* BaMg5 (F-43m, #216): DFT (r2SCAN) mean net atomic charge of Ba from Bader analysis 0.90 e, mean net atomic charge of Mg from Bader analysis -0.18 e
* K2Sn3Br8 (C2/m, #12): r²SCAN+rVV10 average atomic basin volume of potassium from Bader analysis 22.2 Å3, average atomic basin volume of tin from Bader analysis 23.6 Å3, average atomic basin volume of bromine from Bader analysis 42.0 Å3
* MoPt3Co2 (P-6m2, #187): PBEsol+DMFT largest persistent d-electron local moment in the paramagnet 1.406 μB, instantaneous d-shell moment (maximum over sites) 1.833 μB, QP mass enhancement 3.307
* SnP3 (R-3m, #166): PBEsol+D3(BJ) (remark: doubtful: it includes the strain energy of another functional's geometry) formation enthalpy -0.07 eV per atom
* La2Pt3GeSi4 (P-4m2, #115): DFT (r2SCAN) N(EF) 0.30 per eV per atom
* ordered Cu3Sn0.5Ge0.5 (P-6m2, #187): DFT (r2SCAN) formation enthalpy 0.04 eV per atom
* ScGaGe (Cmcm, #63): PET-MAD-S 1.6 (machine-learned potential) mean atomic volume 18.2 Å^3/atom
* Ta4W3Ru (Pmmm, #47), neutral missing W atom (site 2 of 2), 32-site supercell, all Δμ = 0 relative to the elemental phases: r²SCAN+rVV10 E_form 3.17 eV